With r2SCAN+rVV10, we obtain for wurtzite HgS an ε<sub>2</sub>^inter(0.5 eV) of 3.4, an ε<sub>2</sub>^inter(0.75 eV) of 3.1, an ε<sub>2</sub>^inter(1 eV) of 2.9, an ε<sub>2</sub>^inter(1.25 eV) of 2.8, an ε<sub>2</sub>^inter(1.5 eV) of 2.8 and an ε<sub>2</sub>^inter(2 eV) of 2.9.

With r2SCAN+rVV10, we obtain for monoclinic Y<sub>6</sub>Ge<sub>3</sub>TeS<sub>2</sub> (space group C2/m) an ε<sub>2</sub>^inter(3 eV) of 8.4 and an ε<sub>2</sub>^inter(5 eV) of 7.8.